Calculated properties

We ran DFT (LDA) on ordered Sn₀.₅Ge₀.₅ (P6₃mc) and found that its volume of the conventional unit cell (4 atoms) is 112.8 Å³.

When zinc-blende ZnO is calculated with PBE+D3(BJ), the volume of the conventional unit cell (Z = 4) is 96.39 Å³.

We ran r²SCAN+rVV10 on Y₃C₂ (R-3m) and found that its volume of the conventional unit cell (hexagonal axes) is 318.5 Å³, its number of atoms in the cell is 15 and its volume per atom is 21.23 Å³.

When InAlP2 (P-4m2) is calculated with DFT-r2SCAN, the volume of the conventional unit cell is 91.84 Å³ and the number of formula units Z is 1.

We ran DFT (LDA) on copper indium oxide (CuInO₂) (P4mm) and found that its volume of the conventional unit cell is 46.05 Å³ and its number of atoms in the cell is 4.

When half-Heusler titanium nickel tin is calculated with DFT-PBEsol, the volume of the conventional unit cell (Z = 4) is 202.1 Å³ and the volume per atom is 16.84 Å³.

When Li₂Th(CN₂)₃ (P6₃22) is calculated with DFT-PBEsol, the volume of the conventional unit cell is 305.8 Å³, the number of atoms in the cell is 24 and the volume per atom is 12.74 Å³.

We ran SOGGA on InGa₃P₃Sb (P3m1) and found that its volume of the conventional unit cell is 185.3 Å³ and its number of formula units Z is 1.

We ran DFT-PBEsol on SrCa3Pt6Zn2 (R3m) and found that its volume of the conventional unit cell (hexagonal axes) is 660.1 Å³, its number of atoms in the cell is 36 and its volume per atom is 18.34 Å³.

When ordered Hg₀.₅Zn₀.₅Te (P2) is calculated with MACE-MPA-0 (machine-learned potential), the volume of the conventional unit cell (12 atoms) is 353.7 Å³ and the volume per atom is 29.47 Å³.

We ran GFN1-xTB (tight binding) on Ag₉Pt (P4/mmm) and found that its volume of the conventional unit cell (Z = 1) is 186.9 Å³.

We ran DFT-r2SCAN on Ni₂PtTe₆ (R-3) and found that its volume of the conventional unit cell (hexagonal axes, Z = 3) is 653.0 Å³.